With Boltzmann equation in r2SCAN, with Sr's mass set to 40.1, we obtain for CaFe2O4-type SrY2O4 (temperature: 300, mass of: Sr, mass: 40.1) a mean lattice thermal conductivity at 300 K by the Boltzmann equation in r2SCAN, with one element's mass changed of 4.81 W/(m K), a lattice thermal conductivity in its best direction at 300 K by the Boltzmann equation in r2SCAN, with one element's mass changed of 8.12 W/(m K), a lattice thermal conductivity in its worst direction at 300 K by the Boltzmann equation in r2SCAN, with one element's mass changed of 3.08 W/(m K), a ratio of the best direction's lattice thermal conductivity to the worst's at 300 K by the Boltzmann equation in r2SCAN, with one element's mass changed of 2.64, a mean lattice thermal conductivity with one isotope of each element at 300 K by the Boltzmann equation in r2SCAN, with one element's mass changed of 4.81 W/(m K) and a mean width of the phonons, as a share of their frequency, at 300 K by the Boltzmann equation in r2SCAN, with one element's mass changed of 2.34 %.